When RhTe6Br3 (space group R-3c) is calculated with r²SCAN+rVV10 (remark: without LO-TO splitting), the top zone-centre optical mode is 206 1/cm.